Calculations on LaMg3Pt in P2_1/m with r²SCAN yield a ρλ along the worst axis of 30.6 ×10⁻¹⁶ Ω m².

With r²SCAN, we obtain for SrInAsO in P6_3mc an rms vibrational amplitude of strontium in the c direction at 298 K of 0.115 Å, a Sr RMS displacement ⊥ c at 298 K of 0.096 Å, an rms vibrational amplitude of indium in the c direction at 298 K of 0.097 Å, an In RMS displacement ⊥ c at 298 K of 0.101 Å, an rms vibrational amplitude of arsenic in the c direction at 298 K of 0.109 Å and an As RMS displacement ⊥ c at 298 K of 0.096 Å.